Crystal & Symmetry & Functional & Result & measured \\
\hline
tetragonal CdTe & P4_2/mnm, No. 136 & r2SCAN+rVV10 & slope of Eg versus pressure 71.4 meV/GPa; calculated derivative of the band gap with respect to ln V -2.68 eV; calculated V(∂Eg^dir/∂V) -2.68 eV; bulk modulus 37.6 GPa & CdTe (F-43m): pressure slope of the gap = 80 meV/GPa (direct); CdTe (cubic, F-43m): bulk modulus = 42.4 GPa (298 K) \\
CaBi2Al2O7 & R32 & r²SCAN & slope of Eg versus pressure -29.7 meV/GPa; calculated derivative of the band gap with respect to ln V 1.91 eV; calculated V(∂Eg^dir/∂V) 1.92 eV; bulk modulus 64.4 GPa & - \\
AgMnF6 & P-1 & r2SCAN+U & slope of Eg versus pressure -10.4 meV/GPa; calculated derivative of the band gap with respect to ln V 0.34 eV; calculated V(∂Eg^dir/∂V) 0.63 eV; slope of ln(magnetic moment) vs. ln(volume) 0.04; bulk modulus 32.5 GPa & - \\
monoclinic YAg3P2S8 & C2/c, No. 15 & r²SCAN & slope of Eg versus pressure -12.8 meV/GPa; calculated derivative of the band gap with respect to ln V 0.50 eV; calculated V(∂Eg^dir/∂V) 0.59 eV; bulk modulus 39.3 GPa & - \\